{"compound": "tetragonal Ti₄Co₅Ni", "space_group": "P4/mmm, No. 123", "method": "r²SCAN", "remark": "metallic, and in good metals electrons carry most of the heat", "B/G": 1.77, "longitudinal wave speed cL [km s⁻¹]": 6.41, "speed of sound (transverse waves) [km s⁻¹]": 3.64, "mean sound velocity vm [km s⁻¹]": 4.04, "characteristic Debye temperature Θ [K]": 514, "minimum lattice thermal conductivity [W/(m·K)]": 1.4}